Simulation summary

Q: What does hybrid DFT (HSE06) give for amorphous 32.5La2O3–59.6SiO2–7.9TiO2 (mol%) (remark: a learned potential made the glass)?
A: The calculated electronic band gap taking tail states into account is 5.292 eV.

Q: What does DFT (r2SCAN) give for amorphous Si0.6Al0.26Y0.08La0.06O1.643N0.105 (remark: a learned potential made the glass)?
A: The calculated electronic band gap taking tail states into account is 4.128 eV.

Q: What does DFT (r2SCAN) give for amorphous 50SiO2–31MgO–14.9Al2O3–4.2Ta2O5 (mol%) (remark: a learned potential made the glass)?
A: The calculated electronic band gap taking tail states into account is 4.265 eV.